{"formula": "Ca2B5", "sg": "C2/c", "xc": "r2SCAN", "cell volume V (Z = 8) [Å³]": 735.8}
{"formula": "Sr2GaRu2VO10", "sg": "P1", "xc": "r2SCAN", "conventional cell volume (Z = 1) [Å³]": 208.2, "volume per atom [Å³]": 13.01}
{"formula": "Ca8Ba4H21F3", "sg": "P321", "xc": "r2SCAN", "conventional cell volume [Å³]": 519.5, "number of formula units Z": 1, "volume per atom [Å³]": 14.43}
{"formula": "AlRh3Y2", "sg": "R-3m", "xc": "r2SCAN", "unit cell volume (hexagonal axes, 18 atoms) [Å³]": 319.7}
{"formula": "Zn5CdS6", "sg": "R3m", "xc": "PET-OMat-S+D3(BJ) (machine-learned potential)", "unit cell volume (hexagonal axes, 36 atoms) [Å³]": 732.4}
{"formula": "MoTa2Si2", "sg": "P4/mbm", "xc": "PBEsol", "volume of the unit cell [Å³]": 150.2, "number of atoms in the cell": 10}
{"formula": "Magnéli phase V9O17", "xc": "r²SCAN+U", "unit cell volume (Z = 2) [Å³]": 521.6, "volume per atom [Å³]": 10.03}
{"formula": "PdCo6", "sg": "C2/m", "xc": "EAM (force field)", "cell volume V (Z = 2) [Å³]": 165.3}
{"formula": "MgCuYSe2S", "sg": "Cmcm", "xc": "HSE06", "unit cell volume (24 atoms) [Å³]": 468.2}
{"formula": "Ta2GeSi3", "sg": "Amm2", "xc": "PBEsol", "conventional cell volume [Å³]": 177.4, "number of formula units Z": 2}
{"formula": "ZnBeTe2", "sg": "Pmc2_1", "xc": "PBEsol+D3(BJ)", "unit cell volume (Z = 2) [Å³]": 191.1}
{"formula": "Rh3Ba2O9", "sg": "I23", "xc": "r2SCAN", "unit cell volume [Å³]": 830.5, "number of formula units Z": 4}
{"formula": "PNSe", "sg": "P3_2", "xc": "r²SCAN+D4", "unit cell volume [Å³]": 164.9, "number of formula units Z": 3}
{"formula": "A15 Cr3Ge", "xc": "PBEsol", "unit cell volume [Å³]": 92.88, "number of atoms in the cell": 8}
{"formula": "InZr4C2Se", "sg": "P-6m2", "xc": "LDA", "unit cell volume [Å³]": 133.4, "number of formula units Z": 1}
{"formula": "Al2W3Ti3", "sg": "R32", "xc": "EAM (force field)", "conventional cell volume (hexagonal axes) [Å³]": 417.2, "number of formula units Z": 3}